r2SCAN gives Co4Ge3As (No. 6) a mass density of 8.43 g/cm^3, a decomposition energy (negative if stable) of 18 meV per atom, a crystal binding energy relative to isolated atoms of 4.30 eV per atom and a DOS(EF) of 0.13 per eV per atom.
r2SCAN predicts that Zr3PtPdNiAl3 (P-62c) has a mass density of 7.720 g/cm^3, an average nearest-neighbor distance of 2.638 angstrom, a unit cell dimension a of 7.075 angstrom and a unit-cell edge length c of 7.094 angstrom.
r2SCAN gives ZrNbN3 (R3c) a mass density of 6.14 g/cm^3, a decomposition energy (negative if stable) of 44 meV per atom and a crystal binding energy relative to isolated atoms of 6.67 eV per atom.
r2SCAN gives DyMnSi (No. 62) a mass density of 7.16 g/cm^3.
r2SCAN gives Ti2AuO (Cmcm) a mass density of 9.64 g/cm^3.
r2SCAN predicts that AgAlCr4Se8 (No. 216) has a mass density of 5.38 g/cm^3, a decomposition energy (negative if stable) of -15 meV per atom and a crystal binding energy relative to isolated atoms of 3.72 eV per atom.
r2SCAN+rVV10 predicts that amorphous Si56Ge25Zn12Ti7 oxide (remark: a learned potential made the glass) has a ρ of 2.885 g/cm^3, a Young modulus of 53.232 GPa, an average cation coordination number of 4.034, a mean nearest-neighbour bond distance of 1.710 angstrom and a formation energy per atom of -2.517 eV per atom.
r2SCAN+rVV10 predicts that AlTa4S8 (No. 216) has a mass density of 6.82 g/cm^3, a decomposition energy (negative if stable) of 55 meV per atom, a crystal binding energy relative to isolated atoms of 5.94 eV per atom and a DOS(EF) of 0.42 per eV per atom.
r2SCAN+U predicts that Fe9Ga7O24 (P1) has a mass density of 5.43 g/cm^3 and a decomposition energy (negative if stable) of 18 meV per atom.
r2SCAN gives W4IrPt3 (No. 42) a mass density of 20.67 g/cm^3, an average nearest-neighbor distance of 2.746 angstrom, a unit cell dimension a of 5.495 angstrom, a unit cell dimension b of 8.961 angstrom, a unit-cell edge length c of 9.874 angstrom and an average distance from the Pt site to its 12 nearest neighbors of 2.781 angstrom.
r2SCAN gives BaZnAl4Si2 (R3m) a mass density of 3.41 g/cm^3, a decomposition energy (negative if stable) of 140 meV per atom, a crystal binding energy relative to isolated atoms of 3.50 eV per atom and a DOS(EF) of 0.23 per eV per atom.
r2SCAN+rVV10 predicts that ScAsO3 (R3m) has a mass density of 3.89 g/cm^3, a decomposition energy (negative if stable) of 44 meV per atom and a crystal binding energy relative to isolated atoms of 5.74 eV per atom.
r2SCAN predicts that zircon-type ScPO4 (No. 141) has a mass density of 3.69 g/cm^3, a decomposition energy (negative if stable) of -151 meV per atom and a crystal binding energy relative to isolated atoms of 6.29 eV per atom. Experiment gives ScPO4 (I41/amd) a density of 3.7 g/cm³ (tetragonal).
r2SCAN+rVV10 gives ZnPtF6 (No. 148) a mass density of 6.54 g/cm^3 and a crystal binding energy relative to isolated atoms of 3.62 eV per atom. In the lab, ZnPtF6 (R-3) shows a density of 6.31 g/cm³ (LiSbF6 type, powder).
r2SCAN predicts that CuAl3O5 (No. 31) has a mass density of 4.21 g/cm^3, a decomposition energy (negative if stable) of 65 meV per atom and a crystal binding energy relative to isolated atoms of 6.00 eV per atom.
PBEsol gives Ti2Mn4SnGe (No. 123) a mass density of 8.09 g/cm^3, a decomposition energy (negative if stable) of 83 meV per atom and a DOS(EF) of 0.79 per eV per atom.